DFT results

crystal	space group	functional	result
YSc₂Ga₄	I4/mmm	DFT-r2SCAN	energy above hull 54 meV/atom; cohesive energy 4.03 eV/atom; states at Fermi level 0.65 per eV per atom; unenhanced Sommerfeld coefficient 10.64 mJ/(mol K²); density 5.45 g/cm³
Sr₃Ag₂O₅	Immm	DFT-r2SCAN	energy above hull 5 meV/atom; cohesive energy 4.46 eV/atom; states at Fermi level 0.20 per eV per atom; unenhanced Sommerfeld coefficient 4.7 mJ/(mol K²); density 6.05 g/cm³
La₂Cr₂C₂N	C2/m	DFT-r2SCAN	energy above hull 99 meV/atom; cohesive energy 5.47 eV/atom; states at Fermi level 0.52 per eV per atom; unenhanced Sommerfeld coefficient 8.61 mJ/(mol K²); density 6.88 g/cm³
ZrAgAu₂	Pmmn	DFT-r2SCAN	energy above hull 37 meV/atom; cohesive energy 4.29 eV/atom; states at Fermi level 0.51 per eV per atom; unenhanced Sommerfeld coefficient 4.80 mJ/(mol K²); density 13.46 g/cm³; formation energy with spin-orbit coupling -0.464 eV/atom
BaPd₅Si₂	Immm	DFT-r2SCAN	energy above hull 4 meV/atom; cohesive energy 4.69 eV/atom; states at Fermi level 0.42 per eV per atom; unenhanced Sommerfeld coefficient 8.00 mJ/(mol K²); density 8.35 g/cm³
SrZnAl	C2/m	DFT-r2SCAN	energy above hull 15 meV/atom; cohesive energy 2.56 eV/atom; states at Fermi level 0.54 per eV per atom; unenhanced Sommerfeld coefficient 3.81 mJ/(mol K²); density 4.08 g/cm³
SnMo₆Te₆	C2/m	r2SCAN+rVV10	energy above hull 12 meV/atom; cohesive energy 4.42 eV/atom; states at Fermi level 0.13 per eV per atom; unenhanced Sommerfeld coefficient 4.0 mJ/(mol K²); density 7.09 g/cm³; formation energy with spin-orbit coupling -0.218 eV/atom
Ag3InAl	P21/c	DFT-r2SCAN	energy above hull 72 meV/atom; cohesive energy 2.91 eV/atom; states at Fermi level 0.29 per eV per atom; unenhanced Sommerfeld coefficient 3.45 mJ/(mol K²); density 8.60 g/cm³